| Formula | Space group | System | Method | Remark | Result | measured |
|---|---|---|---|---|---|---|
| Ir9MgZr2 | #123 | - | r2SCAN | - | E_hull 56 meV/atom; cohesive energy (E_coh) 7.01 eV atom⁻¹; density of states at the Fermi level 0.84 per eV per atom; band value of the electronic specific heat coefficient 23.8 mJ/(mol K²); mass density 17.68 g cm⁻³; energy of formation including the spin-orbit interaction -0.567 eV atom⁻¹ | - |
| CNSTl | #57 | - | r2SCAN | - | constant-volume heat capacity (Cv, 50 K) 45.2 J/(mol K); constant-volume heat capacity (Cv, 100 K) 60.0 J/(mol K); constant-volume heat capacity (Cv, 200 K) 72.0 J/(mol K); constant-volume heat capacity (Cv, 298 K) 79.2 J/(mol K); constant-volume heat capacity (Cv, 600 K) 88.8 J/(mol K); constant-volume heat capacity (Cv, 1000 K) 94.0 J/(mol K) | - |
| amorphous Fe45Co28Al15Zr12 | - | - | r2SCAN | a learned potential made the glass | vibrational entropy at 300 K 3.55 k_B per atom; zero point energy E_ZP 37.4 meV/atom | - |
| Ca3PtSn3 | #12 | - | r2SCAN | - | E_hull 0.0 meV/atom; cohesive energy (E_coh) 3.96 eV atom⁻¹; density of states at the Fermi level 0.29 per eV per atom; band value of the electronic specific heat coefficient 4.76 mJ/(mol K²); mass density 5.93 g cm⁻³; energy of formation including the spin-orbit interaction -0.849 eV atom⁻¹ | - |
| B4Mn2Ta | #71 | - | r2SCAN | - | phonon entropy at 50 K 2.1 J/(mol K); phonon entropy at 100 K 16.8 J/(mol K); phonon entropy at 200 K 57.4 J/(mol K); phonon entropy at 298 K 98.7 J/(mol K); phonon entropy at 600 K 196.0 J/(mol K); phonon entropy at 1000 K 278.6 J/(mol K) | - |
| BZT (Ba3O9Ta2Zn) | - | - | r2SCAN | - | phonon entropy at 50 K 30 J/(mol K); phonon entropy at 100 K 106 J/(mol K); phonon entropy at 200 K 252 J/(mol K); phonon entropy at 298 K 366 J/(mol K); phonon entropy at 600 K 598 J/(mol K); phonon entropy at 1000 K 783 J/(mol K) | - |
| Ag2F8Ta | #12 | - | r2SCAN+rVV10 | - | E_hull 41 meV/atom; cohesive energy (E_coh) 4.47 eV atom⁻¹; density of states at the Fermi level 0.11 per eV per atom; band value of the electronic specific heat coefficient 2.9 mJ/(mol K²); mass density 5.80 g cm⁻³; energy of formation including the spin-orbit interaction -2.487 eV atom⁻¹ | - |
| Co2O6Ta | #136 | double counting: following, bands: pbesol, kelvin: 600 | PBEsol+DMFT at 600 K | - | magnetic-ion contribution to the states at the poorer edge of the DMFT gap (0 if there is no gap or a wide band sets it) 0.00 %; electronic heat capacity coefficient by DMFT 36.9 mJ/(mol K²) | - |
| S8Tl3U3V | #166 | - | r2SCAN+rVV10 | - | E_hull 63 meV/atom; cohesive energy (E_coh) 4.97 eV atom⁻¹; density of states at the Fermi level 0.23 per eV per atom; band value of the electronic specific heat coefficient 8.1 mJ/(mol K²); mass density 6.78 g cm⁻³; energy of formation including the spin-orbit interaction -1.291 eV atom⁻¹ | - |
| SrAu2 | Imma | - | r2SCAN | - | phonon entropy at 50 K 35.7 J/(mol K); phonon entropy at 100 K 75.9 J/(mol K); phonon entropy at 200 K 124.2 J/(mol K); phonon entropy at 298 K 153.6 J/(mol K); phonon entropy at 600 K 205.5 J/(mol K); phonon entropy at 1000 K 243.6 J/(mol K) | - |
| 4H-AlN | #186 | - | r2SCAN | - | phonon entropy at 50 K 0.2 J/(mol K); phonon entropy at 100 K 2.0 J/(mol K); phonon entropy at 200 K 10.0 J/(mol K); phonon entropy at 298 K 19.6 J/(mol K); phonon entropy at 600 K 45.6 J/(mol K); phonon entropy at 1000 K 68.8 J/(mol K) | AlN (wurtzite, P63mc): standard entropy = 20 J/(mol K) (298 K) |
| Ra5CmO6 | #12 | - | r2SCAN | - | E_hull 48 meV/atom; cohesive energy (E_coh) 4.93 eV atom⁻¹; density of states at the Fermi level 0.19 per eV per atom; band value of the electronic specific heat coefficient 0.55 ×10⁻⁴ k_B/K per atom; mass density 9.38 g cm⁻³; total moment μ_tot 0.00 μB per formula unit | - |
| Y6CuZn5 | Immm | - | r2SCAN | - | E_hull 7 meV/atom; cohesive energy (E_coh) 3.35 eV atom⁻¹; density of states at the Fermi level 0.82 per eV per atom; band value of the electronic specific heat coefficient 23.0 mJ/(mol K²); mass density 5.72 g cm⁻³ | - |
| Ga2GeMnSr | #123 | - | r2SCAN | - | E_hull 197 meV/atom; cohesive energy (E_coh) 3.22 eV atom⁻¹; density of states at the Fermi level 0.32 per eV per atom; band value of the electronic specific heat coefficient 3.75 mJ/(mol K²); mass density 5.60 g cm⁻³ | - |
| S5Y6 | #12 | - | r2SCAN | - | E_hull 0.0 meV/atom; cohesive energy (E_coh) 5.66 eV atom⁻¹; density of states at the Fermi level 0.43 per eV per atom; band value of the electronic specific heat coefficient 11.2 mJ/(mol K²); mass density 4.64 g cm⁻³ | - |
| Sr3ScInSb4 | Pmn21 | - | PET-MAD, harmonic, at constant volume, on a structure that the potential relaxed and DFT didn't | - | harmonic vibrational heat capacity at T = 298 K using a machine-learning force field (MLFF) 217.8 J/(mol K) | - |